PBEsol+DMFT gives tetragonal Bi1 Mn1 Ni2 (P4/mmm) a largest lasting moment of a d shell in the paramagnet of 3.630 μB and a largest instantaneous moment of a d shell of 3.752 μB.
r²SCAN+rVV10 predicts that Ca5Te4Se (Immm) has a mean on site force constant (Ca) of 67 N/m, a mean on site force constant (Te) of 79 N/m and a mean on site force constant (Se) of 64 N/m.
r²SCAN + SOC gives free holes in rhombohedral Ba3 O9 Y4 (R32) a Seebeck coefficient at 600 K (doping 1e+18 per cm³) of 811 μV/K, a Seebeck coefficient at 600 K (doping 1e+19 per cm³) of 612 μV/K, a Seebeck coefficient at 600 K (doping 1e+20 per cm³) of 415 μV/K and a Seebeck coefficient at 600 K (doping 1e+21 per cm³) of 222 μV/K.
r²SCAN+rVV10 gives orthorhombic Cd2 Cs1 Mn1 Rb1 Te4 (Ima2) a density of 5.16 g/cm³, an energy above competing phases of 17 meV/atom and a cohesive energy of 2.83 eV/atom.
r²SCAN+U+rVV10 gives monoclinic F8 Mo2 O1 (C2/m) a nearest neighbours (Mo–F) of 1.81 Å and a nearest neighbours (Mo–O) of 1.84 Å.
vdW-DF-C09 predicts that Pt5Ag (Cmmm) has a density of states within about 0.2 eV of the Fermi level of 1.150 states/eV per atom.
r²SCAN+rVV10 predicts that Sn2S3 (P21/m) has a shear modulus of 16.7 GPa, a Young's modulus of 42.9 GPa, a Poisson ratio of 0.28, a density of 4.58 g/cm³, a hydrostatic bulk modulus of 22.9 GPa and a universal anisotropy index of 5.8. As measured, Sn2S3 (ottemannite, Pnma) has a density of 4.806 g/cm³ (calculated from X-ray cell).
r²SCAN+rVV10 predicts that Na3ErCl6 (P21/c) has an electron density of states mass of 11 m_e, an effective density of conduction states at 300 K of 9e+20 per cm³, a distance to the next conduction band of 0.00 eV, a hole mass of 3.9 m_e, a hole density of states mass of 4.6 m_e and an effective density of valence states at 300 K of 2.5e+20 per cm³.
hybrid DFT (HSE06) predicts that monoclinic Cu3 Mn1 O16 P4 (Pm) has a calculated band gap of 1.03 eV.
DFT (r2SCAN) predicts that monoclinic Ba2 In2 Zn1 (C2/m) has a bulk modulus of 27 GPa.
DFT (r2SCAN) predicts that orthorhombic Ca1 O3 Pt1 (Pnma) (remark: without LO-TO splitting) has a highest zone-center phonon of 643 cm⁻¹.
hybrid DFT (HSE06) gives a substitutional Te impurity at the Ga site in a-InGaZnO₄ (averaged over sites) (remark: this method failed its lab check; a learned potential made the glass; only 3 of 6 sites gave a value; often metastable) a transition level above valence band (+1/0) of 3.70 eV and a transition level below conduction band (+1/0) of -0.95 eV.
r²SCAN+U gives monoclinic Br4 In1 Pu1 (C2/c) a sizes of spin moments (with spin-orbit coupling, Pu) of 4.64 μB and a net spin moment (with spin-orbit coupling) of 4.86 μB per formula unit.
PET-MAD-S 1.6 (machine-learned potential) gives trigonal ordered In₀.₂₅Ga₀.₇₅As₀.₇₅Sb₀.₂₅ (P3m1) (remark: without LO-TO splitting) a highest zone-center phonon of 261 cm⁻¹.
DFT (r2SCAN) predicts that monoclinic Cd1 La2 O4 (C2/m) has an electrons per atom (filled shells, O 2p) of 4.9 and a band centre from the valence band top (filled shells, O 2p) of -1.30 eV.
r²SCAN+U shifted to the HSE06 gap gives rhombohedral Fe1 Mg2 Nb1 O6 (R3) an onset of direct absorption at 1 per μm of 4.11 eV, a calculated onset above band gap of 0.18 eV, an onset of direct absorption at 10 per μm of 4.19 eV, a direct absorption at 589 nm of 0.00 per μm and an efficiency of an ideal solar cell 0.5 μm thick by direct absorption of 0.0 %.